With rVV10, we obtain for C<sub>14</sub>H<sub>10</sub>P<sub>2</sub> [P2<sub>1</sub>/c, monoclinic] a unit cell volume (Z = 2) of 574.9 Å³.
With DFT-LDA, we obtain for C1 S2 Sn2 [I4/mmm, tetragonal] a unit cell volume (Z = 2) of 172.5 Å³.
Calculations on In2 Na1 Rb1 Te4 [I-4, tetragonal] with r2SCAN+rVV10 yield a unit cell volume of 609.6 Å³ and a number of formula units Z of 2.
With DFT (PBEsol), we obtain for MoCuAl4 [R-3m] a unit cell volume (hexagonal axes) of 298.8 Å³ and a number of atoms in the cell of 18.